Calculated properties

r²SCAN gives W3NiB3 in Cmcm a density of 14.85 g/cm³, an energy above competing phases of -8 meV/atom, a cohesive energy of 7.17 eV/atom and a states at Fermi level of 0.28 per eV per atom.

r²SCAN gives NbOCl3·H2O in P21 a density of 2.44 g/cm³ and a cohesive energy of 4.20 eV/atom.

r²SCAN predicts that YMn2H4 in I41/a has a density of 4.92 g/cm³, a cohesive energy of 3.13 eV/atom and a states at Fermi level of 0.26 per eV per atom.

r2SCAN+rVV10 gives strontium metavanadate (SrV2O6) in Pmn2_1 a density of 3.29 g/cm³, an energy above competing phases of 116 meV/atom and a cohesive energy of 5.96 eV/atom.

GGA-PBE predicts that ScPtSi in Pnma has a density of 8.84 g/cm³, an energy above competing phases of -49 meV/atom, a cohesive energy of 5.93 eV/atom and a states at Fermi level of 0.39 per eV per atom.

r2SCAN+rVV10 predicts that Bi2MgS4 in R-3m has a density of 5.70 g/cm³, an energy above competing phases of 49 meV/atom and a cohesive energy of 3.49 eV/atom.

r2SCAN+rVV10 predicts that Sc3Pd2Bi3 in P3m1 has a density of 8.54 g/cm³, an energy above competing phases of 35 meV/atom, a cohesive energy of 4.51 eV/atom and a states at Fermi level of 0.14 per eV per atom.

r2SCAN+D4 predicts that Bi3AsTe3Se3 in P3m1 has a density of 7.07 g/cm³.

r²SCAN gives Li8SnSi in P4/m a density of 2.00 g/cm³, an energy above competing phases of 21 meV/atom, a cohesive energy of 2.36 eV/atom and a states at Fermi level of 0.12 per eV per atom.

r²SCAN predicts that PbSb2O6-type calcium metaantimonate has a density of 5.24 g/cm³, an energy above competing phases of -78 meV/atom and a cohesive energy of 4.76 eV/atom.

r2SCAN+rVV10 predicts that Hg2InSe3Br in P1 has a density of 6.73 g/cm³ and a cohesive energy of 2.43 eV/atom.

GGA-PBEsol predicts that BaSr3 in Pm-3m has a density of 3.07 g/cm³ and a states at Fermi level of 1.06 per eV per atom.

r²SCAN gives CaIrF6 in R-3 a density of 4.81 g/cm³, an energy above competing phases of -63 meV/atom and a cohesive energy of 4.45 eV/atom.

r²SCAN predicts that La2AuN2Br in Cmmm has a density of 7.56 g/cm³, a cohesive energy of 4.89 eV/atom and a states at Fermi level of 0.02 per eV per atom.

Experiment gives Hf3AlN (phase not stated) a density of 11.2 g/cm³ (ceramic). r²SCAN predicts that Hf3AlN in Cmcm has a density of 11.52 g/cm³, an energy above competing phases of -36 meV/atom, a cohesive energy of 6.54 eV/atom and a states at Fermi level of 0.46 per eV per atom.

r²SCAN gives NdNiRuP2 in P4/nmm a density of 7.81 g/cm³, an energy above competing phases of -7 meV/atom and a states at Fermi level of 0.51 per eV per atom.